Compound; Symmetry; Case; Method; Frequency of the lowest Γ-point optical mode (negative values denote imaginary frequencies) [cm⁻¹]
BaSrHf3O8; #8; -; DFT-HSE06; 87.23
WRu3Al2; #123; -2% isotropic strain within the (100) plane; HISS; 118.9